Calculated properties

RbPaS3 (C2/m) was studied in DFT (r2SCAN), where its net magnetization equals 0.00 μ_B/atom.
2H-SnS2 (P-3m1) (biaxial ε∥ = -2%, (0001) plane) was studied in LDA (VWN), where its conduction-band effective mass equals 0.36 m0.
VSeS3 (P-1) was studied in hybrid DFT (HSE06), where its calculated electronic band gap equals 2.15 eV.
Within DFT (PBEsol), RbIn intermetallic (Fd-3m) is found to have a bulk modulus B0 of 16 GPa.
Within DFT (r2SCAN), GdAu (Immm) is found to have a density ρ of 12.06 g cm⁻³ and a density of states at the Fermi energy of 0.618 per eV per atom.
Within DFT (r2SCAN), CaYAu2 intermetallic (Fm-3m) is found to have a volume per atom of 23.0 Å3/atom.
Within hybrid DFT (HSE06), RbCuO (I4/mmm) is found to have a calculated min. direct gap of 2.76 eV.
Within DFT (PBEsol), C1 Se3 Zn1 (R-3c) is found to have a volume per atom of 19.8 Å3/atom.